| Formula | Symmetry | System | Functional | Remark | Result |
|---|---|---|---|---|---|
| Fe5Co2 | R-3m | - | DFT (r2SCAN) | - | magnetization 2.50 T; degree of spin polarisation at the Fermi energy -6 % |
| A-La2O3 | - | Co_La defect, in the growth environment that most promotes this defect | r2SCAN with HSE06 band edges | - | defect formation energy ΔHD,q (q = -1, EF = EV) 3.97 eV; defect formation energy ΔHD,q (q = -2, EF = EV) 8.13 eV |
| LaKF4 | P4/mmm | - | DFT (r2SCAN) | - | mean atomic volume 17.1 Å^3/atom |
| SrB2TeO6 | R-3 | - | DFT (r2SCAN) | - | shortest B–O distance 1.38 Å; shortest Te–O distance 2.18 Å; shortest Sr–O distance 2.53 Å |
| Ni5O4(AsO4)2 | C2/m | - | r2SCAN, with independent particles | - | imaginary part of the film's refractive index at 365 nm 0.89; n_film(365 nm) 2.30 |
| CdIn4As4Se | R3m | T/K = 300 | r2SCAN+rVV10 | - | frequency ω at which the normalized cumulative κL of 100 nm grains reaches 50% 52 cm⁻¹; frequency ω at which the normalized cumulative κL of 100 nm grains reaches 90% 108 cm⁻¹ |
| NbCo2Pb | Fm-3m | - | DFT (r2SCAN) | doubtful: two programs disagree under PBEsol | k (193 nm) 2.364 |
| Ti3Cu2 | I4/mmm | - | isotropic Eliashberg theory in r2SCAN | - | superconducting critical temperature Tc from the isotropic Eliashberg equations 20.8 K |
| Ra2Cu2PuS5 | C2/m | - | r2SCAN+rVV10 | - | E_hull 0.0 meV/atom; E_coh 4.73 eV atom⁻¹; ρ_calc 6.84 g/cc; SOC-corrected formation energy -1.665 eV atom⁻¹ |
| film of KLuS2(0001) (R-3m) on Bi2O2S(021) (Pnnm) | - | - | r2SCAN+rVV10 with HSE06 band edges | - | valence band offset ΔEv (positive if lower in Bi2O2S) 0.790 eV; conduction band offset ΔEc (positive if lower in Bi2O2S) 2.74 eV |
| YFeAl5 | P4/mmm | - | DFT (r2SCAN) | - | largest sphere-integrated spin magnetisation 1.73 μ_B |
| Ba5Pd2AlO11 | Pnma | - | hybrid DFT (HSE06) | - | highest O on-site moment magnitude within atom-centered spheres 0.27 μ_B; highest Pd on-site moment magnitude within atom-centered spheres 0.24 μ_B |
| SnSbF6 | Fm-3m | - | DFT (r2SCAN) | - | mean atomic volume 20.3 Å^3/atom |
| MgPt4PdSb | P4/mmm | - | PET-OMat-S (machine-learned potential) | - | frequency of the lowest Γ-point optical mode (negative values denote imaginary frequencies) 65.22 cm⁻¹ |
| CaMg2Ga | Cmcm | (010) surface, top layer Ca, then 2 Mg | DFT (r2SCAN) | - | mean of the two principal surface stresses (tension positive) -0.1 N/m |
| DyAl3 | R-3m | - | DFT (r2SCAN) | - | pressure shift rate of the highest-frequency vibrational mode 1.5 cm-1/GPa; Grüneisen parameter of the highest-frequency mode 0.37; lowest Grüneisen parameter among modes from 50 cm-1 upward 0.37; bulk modulus B 78 GPa |
| Ga2AlBP4 | R3m | - | DFT (r2SCAN) | doubtful | mean electronic dielectric constant ε∞ 9.082; polarization-averaged long-wavelength refractive index 3.014 |
| Fe2Co3Zn | Cmmm | - | DFT (r2SCAN) | - | Vzz at the Fe nucleus -1.46 ×10²¹ V/m²; iron electric field gradient (EFG) asymmetry parameter 0.81; Vzz at the Zn nucleus 1.71 ×10²¹ V/m²; zinc electric field gradient (EFG) asymmetry parameter 0.24; Zn quadrupolar coupling constant CQ (absolute value) 5.05 MHz; position of the highest-frequency peak in the zinc NQR spectrum 1.50 MHz |
| Mg2ZnS3 | Cc | T/K = 600 | DFT (r2SCAN) | - | third-order anharmonic force in classically sampled thermal configurations as a percent of the harmonic force 29; percentage share of four-phonon interactions in the scattering of heat-conducting phonons 15 |
| Pt3Co4Ni | Pm | - | DFT (PBEsol) | - | net spin moment 1.12 Bohr magnetons per atom |
| LaAgMgFeO6 | Pc | - | r2SCAN+U | - | theoretical direct gap Eg^dir 0.55 eV |
| Hf2Mn3Ni | R-3m | - | DFT (r2SCAN) | - | volume-normalised absorption cross-section of a small spherical particle in water over 400–700 nm 14 μm²/μm³; volume-normalised absorption cross-section of a small spherical particle in water over 700–1350 nm 4.4 μm²/μm³ |
| Cu(001) on PbWO4(001) (scheelite structure) | - | - | r2SCAN+rVV10 | this method failed a lab check: a work of adhesion's change between two substrates | W_sep 0.880 J/m²; work of adhesion (limited to the metal's work of cohesion) 0.883 J/m²; contact angle (CA) 124 degrees |
| RuSi | F-43m | - | HSEsol | without LO-TO splitting | highest optical phonon frequency at Γ 420 cm⁻¹ |
| Ba2Au4SnSb3 | P-4m2 | - | r2SCAN+rVV10 | - | electron occupation of the 5p subshell per tin atom 3.0; centroid of the occupied Sn 5p PDOS (EF = 0) -3.07 eV; electron occupation of the 5s subshell per antimony atom 1.8; centroid of the occupied Sb 5s PDOS (EF = 0) -9.62 eV; electron occupation of the 5p subshell per antimony atom 3.9; centroid of the occupied Sb 5p PDOS (EF = 0) -3.30 eV |
| TlPrP2S7 | P21/c | - | hybrid DFT (HSE06) | 4f levels left out | theoretical direct gap Eg^dir 3.38 eV; theoretical band gap with SOC 3.34 eV; theoretical lowest direct energy gap with spin–orbit effects 3.35 eV |
| Rb2CuTe2 | C2/m | - | r2SCAN+rVV10 | - | enthalpy of formation -0.78 eV atom⁻¹ |
| CuIn2 | Fm-3m | - | DFT (PBEsol) | - | frequency of the lowest Γ-point optical mode (negative values denote imaginary frequencies) 124.1 cm⁻¹ |
| ZnxMg1−xSe (x = 0.6875)/ZnSe1−xTex (x = 0.3125) heterojunction, (001) orientation, at the in-plane lattice constant of GaAs | - | - | HSE06 + spin-orbit coupling | - | conduction band offset ΔEc (positive if lower in Zn0.6875Mg0.3125Se) 0.060 eV; valence band offset ΔEv (positive if lower in ZnSe0.6875Te0.3125) -0.817 eV; theoretical Eg(Zn0.6875Mg0.3125Se) 2.591 eV; theoretical Eg(ZnSe0.6875Te0.3125) 1.835 eV |
| ScNi | Cmcm | - | DFT (r2SCAN) | - | Ni quadrupolar coupling constant CQ (absolute value) 16.7 MHz; position of the highest-frequency peak in the nickel NQR spectrum 8.43 MHz |
| GaSBr | Pmn21 | - | optB88-vdW | - | me* 0.31 m₀ |
| GdYbS3 | Cmcm | - | DFT (r2SCAN) | - | net spin moment 0.00 Bohr magnetons per atom |